| formula | space group | case | functional | remark | result |
|---|---|---|---|---|---|
| PbZnSSe | P63mc | at 2 GPa | rVV10 | - | lowest zone-center optical phonon frequency (negative if imaginary) 19.20 cm-1 |
| Ca3Pt7Si4 | #12 | - | r²SCAN | - | elastic tensor component C11 214 GPa; elastic tensor component C12 101 GPa; elastic tensor component C13 103 GPa; elastic tensor component C22 190 GPa; elastic tensor component C23 105 GPa; elastic tensor component C33 223 GPa |
| GaAl3N4 | #31 | - | r²SCAN | signs depend on the cell's orientation | electro-optic coefficient r33 1.78 pm/V; electro-optic coefficient r23 -0.64 pm/V; electro-optic coefficient r13 -0.63 pm/V; electro-optic coefficient r42 -0.39 pm/V; electro-optic coefficient r51 -0.38 pm/V |
| Cd4SiAs4 | P-421c | - | r2SCAN+rVV10 | - | density ρ 6.36 g cm⁻³; decomposition energy (negative if stable) 95 meV/atom; E_coh 2.56 eV/atom |